DFT results

GGA-PBEsol gives tetragonal IrPt8 in I4/mmm a unit cell volume (Z = 2) of 268.7 Å³ and a volume per atom of 14.93 Å³. LDA predicts that Zr2AgCu in P4mm has a unit cell volume of 70.62 Å³ and a number of formula units Z of 1.